DFT results

[PBEsol+DMFT at 600 K with a fixed double counting] Zr2Nb2C3 (space group C2/m): spectral weight on magnetic ions normalised to the total at the poorer edge of the DMFT energy gap, assigned 0 if there is no gap or a broad band sets it = 0.00 %, electronic heat capacity coefficient by DMFT = 5.6 mJ/(mol K²)
[PBEsol+DMFT at 600 K with a fixed double counting] Hf3NiP2 (space group Pnma): spectral weight on magnetic ions normalised to the total at the poorer edge of the DMFT energy gap, assigned 0 if there is no gap or a broad band sets it = 0.00 %, electronic heat capacity coefficient by DMFT = 7.08 mJ/(mol K²)
[PBEsol+DMFT at 600 K with a fixed double counting] ZrTiMn4 (space group R3m), double counting: fixed, bands: pbesol, kelvin: 600: spectral weight on magnetic ions normalised to the total at the poorer edge of the DMFT energy gap, assigned 0 if there is no gap or a broad band sets it = 0.00 %, electronic heat capacity coefficient by DMFT = 93.0 mJ/(mol K²)
[PBEsol+DMFT at 600 K with a fixed double counting] Ti2VIn (space group P4/mmm): spectral weight on magnetic ions normalised to the total at the poorer edge of the DMFT energy gap, assigned 0 if there is no gap or a broad band sets it = 0.00 %, electronic heat capacity coefficient by DMFT = 14.72 mJ/(mol K²)
[r²SCAN+DMFT at 600 K with a fixed double counting] YNiAl5 (space group P4/mmm): spectral weight on magnetic ions normalised to the total at the poorer edge of the DMFT energy gap, assigned 0 if there is no gap or a broad band sets it = 0.00 %, electronic heat capacity coefficient by DMFT = 4.2 mJ/(mol K²)
[r²SCAN+DMFT at 600 K with a fixed double counting] V5Ge2B (space group I4/mcm): spectral weight on magnetic ions normalised to the total at the poorer edge of the DMFT energy gap, assigned 0 if there is no gap or a broad band sets it = 0.00 %, electronic heat capacity coefficient by DMFT = 13.84 mJ/(mol K²)
[PBEsol+DMFT at 600 K with a fixed double counting] Co2Pt3 (space group P4_132), double counting: fixed, bands: pbesol, kelvin: 600: spectral weight on magnetic ions normalised to the total at the poorer edge of the DMFT energy gap, assigned 0 if there is no gap or a broad band sets it = 0.00 %, electronic heat capacity coefficient by DMFT = 98.0 mJ/(mol K²)
[r²SCAN+DMFT at 600 K with a fixed double counting] Ti2(CN2)3 (space group R-3c), double counting: fixed, bands: r2scan, kelvin: 600: spectral weight on magnetic ions normalised to the total at the poorer edge of the DMFT energy gap, assigned 0 if there is no gap or a broad band sets it = 0.00 %, electronic heat capacity coefficient by DMFT = 43 mJ/(mol K²)
[PBEsol+DMFT at 600 K with a fixed double counting] Ti4Mn4Al (space group Pmma), double counting: fixed, bands: pbesol, kelvin: 600: spectral weight on magnetic ions normalised to the total at the poorer edge of the DMFT energy gap, assigned 0 if there is no gap or a broad band sets it = 0.00 %, electronic heat capacity coefficient by DMFT = 73.8 mJ/(mol K²)